Within r²SCAN+U+rVV10, Cs2KFeCl6 (Fm-3m) is found to have a magnetization M of 0.00 Bohr magnetons per atom. Within DFT-r2SCAN, orthorhombic Re9Ge (Amm2, no. 38) is found to have a volume per atom of 14.6 Å3/atom. Within DFT-r2SCAN, hexagonal Ca2Ni3Ga (P6_3/mmc, no. 194) is found to have an unscreened plasma energy of the conduction electrons of 3.62 eV, a lowest of the three principal unscreened plasma energies of 2.64 eV, a lowest bulk plasmon energy of 11.53 eV, a plasmonic figure of merit −ε′/ε″ at 633 nm of 0.55, a percentage of solar radiation absorbed by an opaque slab of 38 % and a T_lum (film thickness 10 nm) of 33 %. Zr2InN (R-3m) was studied in DFT-r2SCAN, where its SC transition temperature (mu star = 0.10) equals 1.7 K and its SC transition temperature (mu star = 0.16) equals 0.37 K. MnPSe4 (C2/m) was studied in r²SCAN+rVV10, where its volume per atom equals 21.3 Å3/atom. Within r²SCAN+D4, monoclinic Ga2S3 (Cc) (+2.4% biaxial strain in the (001) plane, other dimensions held) is found to have a calculated VBM–CBM gap of 2.25 eV. When unstrained Ga2S3 (Cc) is measured, the band gap is 3.2 eV. tetragonal SrPt2AlSn (P4/nmm, no. 129) was studied in DFT-r2SCAN, where its average Bader volume per Sr atom equals 18.5 Å³, its average Bader volume per Pt atom equals 29.8 Å³, its average Bader volume per Al atom equals 8.3 Å³ and its average Bader volume per Sn atom equals 20.9 Å³. tetragonal Y2FePt4Si3 (P-4m2, no. 115) was studied in DFT-r2SCAN, where its shear modulus of elasticity equals 43.1 GPa, its Young modulus equals 119 GPa, its Poisson's coefficient ν equals 0.38, its ρ equals 10.6 g/cc, its bulk modulus equals 164 GPa and its universal anisotropy index A^U equals 2.9. Within DFT-r2SCAN, tetragonal Au4MnSe4 (I-42m, no. 121) is found to have a density of states N(E) averaged over approximately E_F ± 0.2 eV of 0.467 states/eV per atom, a spin polarization near E_F of 31.73 % and a maximum site-projected spin moment of 4.303 Bohr magnetons. tetragonal YGaO2S (P4mm, no. 99) was studied in GW (G0W0 from r²SCAN), where its calculated VBM–CBM gap equals 4.04 eV. trigonal SrCaVF6 (P-31c, no. 163) was studied in r²SCAN+U (remark: without LO-TO splitting), where its maximum zone-center phonon frequency (no LO-TO splitting) equals 485 cm-1. tetragonal MgHgS2 (P-4m2, no. 115) (at 300 kelvin) was studied in DFT-r2SCAN, where its phonon thermal conductivity equals 2.4 W/(m K), its lattice thermal conductivity κ_pure of isotopically pure material equals 2.5 W/(m K), its κ_L at 100 nm grain size equals 2.0 W/(m K), its phonon thermal diffusivity D_ph equals 1.6 mm²/s, its isochoric heat capacity per unit volume equals 1.55 MJ/(m³ K) and its heat-capacity-weighted mean anharmonic linewidth relative to frequency (%) equals 4.1. rhombohedral HfPd4Al3 (R-3m, no. 166) was studied in DFT-r2SCAN, where its average Bader volume per Hf atom equals 12.7 Å³, its average Bader volume per Pd atom equals 21.6 Å³ and its average Bader volume per Al atom equals 7.8 Å³. triclinic K2PuCl6 (P-1, no. 2) was studied in r²SCAN+rVV10, where its second-order elastic constant C11 equals 25.5 GPa, its second-order elastic constant C12 equals 9.0 GPa, its second-order elastic constant C13 equals 11.0 GPa, its second-order elastic constant C22 equals 23.1 GPa, its second-order elastic constant C23 equals 10.8 GPa and its second-order elastic constant C33 equals 22.2 GPa. Within r²SCAN+rVV10, tetragonal RbKSnBr4 (I4mm, no. 107) is found to have a calculated smallest direct band-gap energy E_g,dir of 1.20 eV and a bandgap calculated with spin–orbit coupling (SOC) of 1.01 eV. monoclinic NbV2W3 (C2/m, no. 12) was studied in DFT-r2SCAN, where its Nb-4d N(E_F) per eV per Nb atom equals 0.63, its V-3d N(E_F) per eV per V atom equals 1.04 and its W-5d N(E_F) per eV per W atom equals 0.42. Within r²SCAN+rVV10, Cc Cu2GeSe3(010) on Fd-3m Si(100), fit 2 is found to have a work of interfacial separation of 1.48 J m-2, a closest atomic contact across the interface of 2.32 Å and an interface dipole Δ of 0.0880 eV. Within DFT-r2SCAN, tetragonal Ta5Ge3 (I4/mcm, no. 140) (at 300 kelvin) is found to have a percentage ratio of third-order to harmonic forces under classical thermal sampling of 11, a percent 4-phonon contribution to τ⁻¹ of heat-carrying phonons of 4 and a percentage contribution of tunneling to thermal conductivity of 2. orthorhombic Ti2ZnGa3 (Cmmm, no. 65) was studied in DFT-r2SCAN, where its ρ_a(300 K) equals 11 μΩ cm, its ρ_b(300 K) equals 16 μΩ cm and its resistivity parallel to c at room temperature equals 22 μΩ cm. Within r²SCAN+D3(BJ), BaAgAuF6 (C2) is found to have a volume per atom of 17.0 Å3/atom. monoclinic FePdSe4 (C2/m, no. 12) was studied in r²SCAN+rVV10, where its second-order elastic constant C44 equals 48.1 GPa, its second-order elastic constant C55 equals 31.3 GPa, its second-order elastic constant C66 equals 11.3 GPa, its second-order elastic constant C15 equals -18.3 GPa, its second-order elastic constant C25 equals -2.6 GPa and its second-order elastic constant C35 equals -24.9 GPa. Within r²SCAN+rVV10, trigonal SrYAgCl6 (P-31c, no. 163) is found to have an electric field gradient V_zz at Y of -0.36 ×10²¹ V/m², an EFG asymmetry (Y) of 0.00, an electric field gradient V_zz at Cl of -4.85 ×10²¹ V/m², an EFG asymmetry (Cl) of 0.46, an absolute value of the nuclear quadrupole coupling constant of chlorine of 9.58 MHz and a maximum chlorine nuclear quadrupole resonance (NQR) frequency of 4.96 MHz. Within r²SCAN with HSE06 band edges, an Al-on-B antisite defect (AlB) in tetragonal Cu2AlBSe4 (I-4, no. 82) (at the chemical potential limit most favorable to the defect) is found to have an E_f(q = 0, E_F = E_VBM) of 0.05 eV and an E_f(q = -2, E_F = E_VBM) of 5.79 eV. Within AM05, CoIn2 (Fm-3m) is found to have a ΔE_f of 0.08 eV per atom.